trigonal Ga₅AlP₄As₂ (space group P3m1, no. 156), +2% uniaxial strain along [11-20] | DFT-r2SCAN | energy relative to the unstrained cell: 3.255 meV/atom | uniaxial stress, positive in tension: 2.407 GPa
KTlIn2Se4 (space group I422), temperature: 600, bands: hse06, carriers: electrons, doping: 19 | strained cells' stresses (r²SCAN+rVV10) | longitudinal modulus, as AMSET was given it: 52 GPa
amorphous AgTe (atomic ratio Ag:Te = 14:86) | r²SCAN+rVV10 (remark: a learned potential made the glass; this method failed its lab check; its conductivities tend to be low) | Allen-Feldman thermal conductivity at 300 K: 0.171 W/(m K) | thermal diffusivity at 300 K: 0.138 mm²/s
rhombohedral Na₂AgYCl₆ (space group R3, no. 146) | r²SCAN+rVV10 shifted to the HSE06 gap | onset of direct absorption at 1 per μm: 5.47 eV | computed onset above band gap: 0.18 eV | onset of direct absorption at 10 per μm: 5.73 eV | direct absorption at 589 nm: 0.00 per μm | efficiency of an ideal solar cell 0.5 μm thick by direct absorption: 0.0 %
BeSe (space group P63/mmc) | derived from HSE06 and from an estimate of the branch point (r²SCAN) | shifted height of the branch point above the valence-band top: 0.583 eV
hexagonal Zn(0001)/cubic Na₂Se(111) interface, lattice match 2 | r²SCAN+rVV10 with HSE06 band edges (remark: this method failed a lab check: a barrier's change between two metals on one substrate) | electron barrier: 0.802 eV | hole barrier: 2.15 eV
SrGa2Al2O7 (space group C2/c), random alloy | DFT-HSE06 | computed band gap with spin-orbit coupling: 4.90 eV | computed gap bowing: 0.22 eV
tetragonal Hf₃TiCN₃ (space group P4mm, no. 99) | DFT (LDA) | density of states within about 0.2 eV of the Fermi level: 0.322 states/eV per atom
Rb2CuZnSiAs3 (space group Pm) | r²SCAN+rVV10 | volume: 30 Å³ per atom
tetragonal Hg₂SnSiP₄ (space group I4̄, no. 82) | vdW-DF-C09 (remark: without LO-TO splitting) | highest zone-center phonon frequency: 449 cm⁻¹
triclinic GaSe₂ (space group P1, no. 1), at 300 K | r²SCAN+rVV10 | cubic forces at classical thermal displacements percent of harmonic: 19 | four phonon percent of heat carrying phonons scattering: 8 | tunnelling percent of conductivity: 1
Cs6SrI8 (space group R-3) | r²SCAN+rVV10 | quadrupole coupling size (Sr): 2.75 MHz | highest NQR line (Sr): 0.458 MHz
tetragonal BaAgSF (space group P4/nmm, no. 129), electron transport | r²SCAN with spin–orbit coupling | highest power factor over relaxation time (300 K): 2.6 ×10¹⁰ W/(m K² s) | highest power factor over relaxation time (600 K): 6.7 ×10¹⁰ W/(m K² s) | highest power factor over relaxation time (900 K): 11 ×10¹⁰ W/(m K² s)
BSe, sheet, two layers, turned 180°, Se over Se | rVV10 | binding energy of the two layers: 0.260 J/m²
hexagonal Ni₂HfSn (space group P6₃/mmc, no. 194) | DFT-r2SCAN (remark: metallic, and in good metals electrons carry most of the heat) | bulk over shear modulus: 2.15 | longitudinal sound speed: 4.93 km/s | transverse sound speed: 2.64 km/s | mean sound speed: 2.95 km/s | Debye temperature: 351 K | minimum lattice thermal conductivity: 0.91 W/(m K) [measured: Ni2HfSn (Heusler, Fm-3m): Debye temperature 280 K]
hexagonal magnesium boron nitride (Mg₃BN₃) (space group P6₃/m, no. 176) | DFT-PBEsol (remark: without LO-TO splitting) | highest zone-center phonon frequency: 1010 cm⁻¹
monoclinic CeAc₂UO₈ (space group P2/m, no. 10) | DFT-r2SCAN | electron mass (along c): 4.4 m_e | electron mass (along b): 4.5 m_e | electron mass (normal to the bc plane): 5.1 m_e
tetragonal Na₅CoO₂S (space group P4/mmm, no. 123) | DFT-r2SCAN | largest spin moment within a sphere: 1.69 μB
tetragonal La₁₂InSn₃ (space group P4/mmm, no. 123), aluminum atom occupying a tin lattice site (Al_Sn) (site 1 of 2), 1 in 6 | PET-MAD-S 1.6 (machine-learned potential) | substitution energy: 1.2 eV
orthorhombic MgAg₂TeSe₄ (space group Imma, no. 74) | DFT-PBEsol | density of states within about 0.4 eV of the Fermi level: 0.344 states/eV per atom
monoclinic BaAg₂SnSe₂S₂ (space group C2, no. 5) | r²SCAN with spin–orbit coupling (remark: The undoped crystal's own electrons and holes change the coefficient by 10 μV/K or more up to 10¹⁸ per cm³ at 900 K, and the second set's often at heavier doping and lower temperature too. Those values hang on the gap, and on giving electrons and holes the same relaxation time. r2SCAN usually makes a gap too narrow. HSE06 gives these bands a gap of 1.14 eV) | undoped conductivity over relaxation time (300 K): 5.7e-06 ×10¹⁸ per Ω m s | undoped conductivity over relaxation time (600 K): 0.0064 ×10¹⁸ per Ω m s | undoped conductivity over relaxation time (900 K): 0.083 ×10¹⁸ per Ω m s
Ir5Al6 (space group Immm) | DFT-r2SCAN | states at the Fermi level per eV per atom of its element (Ir 5d): 0.25 | states at the Fermi level per eV per atom of its element (Al 3p): 0.16
monoclinic Sc₃Mg₂Zn₂ (space group C2/m, no. 12) | DFT-r2SCAN | shear modulus: 37.3 GPa | Young's modulus: 93.0 GPa | Poisson ratio: 0.25 | density: 3.66 g/cm³ | hydrostatic bulk modulus: 61.2 GPa | universal anisotropy index: 0.59
orthorhombic Ni₅Ge (space group Cmme, no. 67) | DFT-r2SCAN | log moment slope with log volume: 2.30 | hydrostatic bulk modulus: 209 GPa
rhombohedral Ba₃CeMgS₆ (space group R3̄c, no. 167) | DFT-r2SCAN | r2SCAN gap without the coupling: 1.19 eV
hexagonal TlMo₃Se₃ (space group P6₃/m, no. 176) | r²SCAN+rVV10 | mean Bader basin volume (Tl): 28.5 Å³ | mean Bader basin volume (Mo): 14.4 Å³ | mean Bader basin volume (Se): 28.3 Å³
tetragonal Mn₃GeN (space group I4/mcm, no. 140) | DFT-r2SCAN | formation energy: -0.4 eV per atom
trigonal La₂PdAu₃Sn₂ (space group P3m1, no. 156) | DFT-r2SCAN | resistivity times mean free path along worst axis: 42.3 ×10⁻¹⁶ Ω m²
rhombohedral TlDyS₂ (space group R3̄m, no. 166) | r²SCAN with spin–orbit coupling | undoped conductivity over relaxation time (a, 900 K): 0.00022 ×10¹⁸ per Ω m s | undoped conductivity over relaxation time (c, 900 K): 0.00049 ×10¹⁸ per Ω m s
triclinic C₁₀H₁₇NO (space group P1̄, no. 2) | r²SCAN+rVV10 | mean electron effective mass: 9.40 electron masses
monoclinic WAsO₄ (space group C2/m, no. 12) | DFT-r2SCAN | volume: 15 Å³ per atom
tetragonal SnO₂(110)/cubic Si(110) interface | r²SCAN+rVV10 | work of separation: 2.57 J/m² | shortest distance across: 1.69 Å | interface dipole: 0.86 eV